DFT results

| Compound | Space group | Functional | Density [g/cm³] | Cohesive energy [eV/atom] |
|---|---|---|---|---|
| Ba2C2O | C2/m | r2SCAN meta-GGA | 4.72 | 5.53 |